DFT results

crystal	system	expt.	theory	mean-field Néel temperature by the fit to orders [K]	Curie-Weiss temperature by the fit to orders [K]	magnon bandwidth by the fit to orders [meV]	magnon speed by the fit to orders [km/s]
NiAs-type MnSe	transition: Néel	MnSe (α, Fm-3m): Curie-Weiss temperature -361 K (magnetic susceptibility)	r2SCAN fit to orders	619	-913	66	30.5